Compound & Symmetry & Method & Molar heat capacity at constant volume at 50 K [J/(mol K)] & Molar heat capacity at constant volume at 100 K [J/(mol K)] & Molar heat capacity at constant volume at 200 K [J/(mol K)] & Molar heat capacity at constant volume at 298 K [J/(mol K)] & Molar heat capacity at constant volume at 600 K [J/(mol K)] & Molar heat capacity at constant volume at 1000 K [J/(mol K)] \\
\hline
Sr2GeSe2S2 & P21/m & r2SCAN+rVV10 & 67.2 & 116.2 & 151.9 & 163.1 & 171.5 & 173.6 \\
Au3P11 & Cm & DFT (r2SCAN) & 84 & 155 & 255 & 298 & 335 & 344 \\
calcium magnesium nitride (CaMg2N2) & P-3m1 & DFT (r2SCAN) & 7.5 & 32.0 & 75.5 & 97.0 & 116.5 & 121.5 \\
YPaSe4 & C2/m & r2SCAN+rVV10 & 57.6 & 108.6 & 137.4 & 144.0 & 148.2 & 149.4 \\
KIn(CO3)2 & R-3 & DFT (r2SCAN) & 36 & 83 & 131 & 159 & 207 & 231 \\
Mn6OF11 & C2 & r2SCAN+U & 76 & 202 & 342 & 392 & 434 & 443 \\
Zr6C3N2 & C2/m & DFT (r2SCAN) & 21 & 82 & 169 & 213 & 256 & 267 \\
HfCoP & Pnma & DFT (r2SCAN) & 12.3 & 35.4 & 58.2 & 66.3 & 72.6 & 74.1 \\
Mn2HfSe6 & C2/m & r2SCAN+rVV10 & 69.3 & 147.6 & 198.9 & 212.4 & 221.4 & 223.2 \\
Sr2TiO(PO4)2 & Cc & DFT (r2SCAN) & 39 & 105 & 190 & 239 & 308 & 332 \\
CaNi2Si & P63/mmc & DFT (r2SCAN) & 20.4 & 54.0 & 82.0 & 90.8 & 97.2 & 98.8 \\
β-Na2CuP2O7 & - & DFT (r2SCAN) & 35 & 91 & 163 & 204 & 262 & 284 \\